Computed values

| Crystal | Symmetry | Theory | Result |
|---|---|---|---|
| Ca2PdAs | P2_1/m, No. 11 | r2SCAN | mean Bader basin volume V_Bader of Ca 14.9 Å^3; mean Bader basin volume V_Bader of Pd 32.1 Å^3; mean Bader basin volume V_Bader of As 34.0 Å^3 |
| CaNi2Si3 | C2/m, No. 12 | r2SCAN | mean Bader basin volume V_Bader of Ca 12.2 Å^3; mean Bader basin volume V_Bader of Ni 14.4 Å^3; mean Bader basin volume V_Bader of Si 15.4 Å^3 |
| CaRu2GeC | Cmcm | r2SCAN | mean Bader basin volume V_Bader of Ca 12.5 Å^3; mean Bader basin volume V_Bader of Ru 18.1 Å^3; mean Bader basin volume V_Bader of Ge 16.6 Å^3; mean Bader basin volume V_Bader of C 13.4 Å^3 |
| WCrNi14 | P4/mmm, No. 123 | r2SCAN | mean Bader basin volume V_Bader of W 13.2 Å^3; mean Bader basin volume V_Bader of Cr 9.6 Å^3; mean Bader basin volume V_Bader of Ni 10.9 Å^3 |
| C6H4BClFIO2 | P-1 | r2SCAN+rVV10 | mean Bader basin volume V_Bader of F 15.2 Å^3 |
| CuZn2SeO6 | C2/c, No. 15 | r2SCAN+U | mean Bader basin volume V_Bader of Cu 9.0 Å^3; mean Bader basin volume V_Bader of Zn 10.2 Å^3; mean Bader basin volume V_Bader of Se 6.3 Å^3; mean Bader basin volume V_Bader of O 11.7 Å^3 |
| Ta4Fe5Zn | P4/mmm, No. 123 | r2SCAN | mean Bader basin volume V_Bader of Ta 14.5 Å^3; mean Bader basin volume V_Bader of Fe 13.7 Å^3; mean Bader basin volume V_Bader of Zn 12.8 Å^3 |
| Sr3Cu3Ga | C2/m, No. 12 | r2SCAN | mean Bader basin volume V_Bader of Sr 23.1 Å^3; mean Bader basin volume V_Bader of Cu 29.8 Å^3; mean Bader basin volume V_Bader of Ga 25.8 Å^3 |
| Sc2Rh5InSi2 | P4/mbm, No. 127 | r2SCAN | mean Bader basin volume V_Bader of Sc 10.6 Å^3; mean Bader basin volume V_Bader of Rh 19.5 Å^3; mean Bader basin volume V_Bader of In 16.5 Å^3; mean Bader basin volume V_Bader of Si 10.4 Å^3 |
| ZnSb2H4F16 | P-1, No. 2 | r2SCAN+rVV10 | mean Bader basin volume V_Bader of Zn 8.5 Å^3; mean Bader basin volume V_Bader of Sb 8.2 Å^3; mean Bader basin volume V_Bader of H 0.9 Å^3; mean Bader basin volume V_Bader of F 14.6 Å^3 |
| BaCo2O4 | Pmmn, No. 59 | r2SCAN+U | mean Bader basin volume V_Bader of Ba 24.8 Å^3; mean Bader basin volume V_Bader of Co 7.3 Å^3; mean Bader basin volume V_Bader of O 11.7 Å^3 |
| La3Os2O10 | C2/m, No. 12 | r2SCAN | mean Bader basin volume V_Bader of La 17.8 Å^3; mean Bader basin volume V_Bader of Os 9.9 Å^3; mean Bader basin volume V_Bader of O 12.5 Å^3 |
| ScAuAl | Pnma, No. 62 | r2SCAN | mean Bader basin volume V_Bader of Sc 11.6 Å^3; mean Bader basin volume V_Bader of Au 34.4 Å^3; mean Bader basin volume V_Bader of Al 9.4 Å^3 |
| BaNp2N4 | Fd-3m, No. 227 | r2SCAN | mean Bader basin volume V_Bader of Ba 27.7 Å^3; mean Bader basin volume V_Bader of Np 17.1 Å^3; mean Bader basin volume V_Bader of N 15.8 Å^3 |
| BaW2P2 | I4/mmm, No. 139 | r2SCAN | mean Bader basin volume V_Bader of Ba 25.4 Å^3; mean Bader basin volume V_Bader of W 16.9 Å^3; mean Bader basin volume V_Bader of P 22.8 Å^3 |
| Sc2PdGa9 | P4/mmm, No. 123 | r2SCAN | mean Bader basin volume V_Bader of Sc 11.3 Å^3; mean Bader basin volume V_Bader of Pd 17.9 Å^3; mean Bader basin volume V_Bader of Ga 17.5 Å^3 |
| Sc2Ni2Ga | Cmmm | r2SCAN | mean Bader basin volume V_Bader of Sc 11.2 Å^3; mean Bader basin volume V_Bader of Ni 17.2 Å^3; mean Bader basin volume V_Bader of Ga 23.5 Å^3 |
| Zn5Ga | Amm2, No. 38 | r2SCAN | mean Bader basin volume V_Bader of Zn 14.9 Å^3; mean Bader basin volume V_Bader of Ga 16.7 Å^3 |
| CsCd5Cl11 | C2/m, No. 12 | r2SCAN+rVV10 | mean Bader basin volume V_Bader of Cs 37.4 Å^3; mean Bader basin volume V_Bader of Cd 16.9 Å^3; mean Bader basin volume V_Bader of Cl 30.3 Å^3 |
| Rb2Sm2US6 | C2/m, No. 12 | r2SCAN+rVV10 | mean Bader basin volume V_Bader of Rb 28.7 Å^3; mean Bader basin volume V_Bader of Sm 17.9 Å^3; mean Bader basin volume V_Bader of U 19.7 Å^3; mean Bader basin volume V_Bader of S 34.2 Å^3 |
| Ca3Pd9B2As | P-3m1, No. 164 | r2SCAN | mean Bader basin volume V_Bader of Ca 13.3 Å^3; mean Bader basin volume V_Bader of Pd 20.4 Å^3; mean Bader basin volume V_Bader of B 6.4 Å^3; mean Bader basin volume V_Bader of As 20.1 Å^3 |
| HfRh2Pd | P4/mmm, No. 123 | r2SCAN | mean Bader basin volume V_Bader of Hf 11.9 Å^3; mean Bader basin volume V_Bader of Rh 16.5 Å^3; mean Bader basin volume V_Bader of Pd 16.1 Å^3 |
| Tl3Pu2VSe6 | C2/m | r2SCAN+rVV10 | mean Bader basin volume V_Bader of Tl 30.0 Å^3; mean Bader basin volume V_Bader of Pu 20.9 Å^3; mean Bader basin volume V_Bader of V 12.3 Å^3; mean Bader basin volume V_Bader of Se 30.9 Å^3 |
| KGeVTe3 | P2_1/m, No. 11 | r2SCAN+rVV10 | mean Bader basin volume V_Bader of K 22.4 Å^3; mean Bader basin volume V_Bader of Ge 20.5 Å^3; mean Bader basin volume V_Bader of V 12.3 Å^3; mean Bader basin volume V_Bader of Te 41.1 Å^3 |